Computed values

crystal, space group, functional, high-frequency relative permittivity, optical refractive index, double refraction, optical reflectivity at photon energies below Eg, electronic polarizability [Å³ per formula unit]
Ba₂GeTe₂F₂, "P4̄m2, #115", HSE06, 6.26, 2.50, 0.436, 0.184, 30.7